According to r²SCAN, Ti2Ta8Ru (C2/m) has an average Bader volume of Ti of 11.0 Å^3, an average Bader volume of Ta of 18.4 Å^3 and an average Bader volume of Ru of 21.3 Å^3.

At the r²SCAN level, monoclinic Au6 Ge1 Zn2 (C2/m) shows an average Bader volume of Au of 19.3 Å^3, an average Bader volume of Zn of 11.7 Å^3 and an average Bader volume of Ge of 14.6 Å^3.